DFT results

Ba2CaAu3Bi4 (space group P-4m2) | r2SCAN+rVV10 | enthalpy of formation: -0.70 eV atom⁻¹
Sc2Sb (space group #129) | DFT (r2SCAN) | enthalpy of formation: -0.90 eV atom⁻¹